Crystal; Symmetry; System; Method; Surface energy [J/m²]
Be2PoTe; Pna21; (210) surface; r2SCAN+rVV10; 0.5